Calculated properties

1. AcSCl (space group P21/c): r2SCAN + spin-orbit coupling energy separation of the spin-split valence bands 0.00 meV, VB spin-splitting coefficient α 0.00 eV Å, spin-splitting energy ΔE (CB) 0.00 meV, spin-splitting parameter α of the conduction band 0.00 eV Å
2. Ca3La2N4 (space group C2/m): r2SCAN + spin-orbit coupling energy separation of the spin-split valence bands 0.00 meV, VB spin-splitting coefficient α 0.00 eV Å, spin-splitting energy ΔE (CB) 0.00 meV, spin-splitting parameter α of the conduction band 0.00 eV Å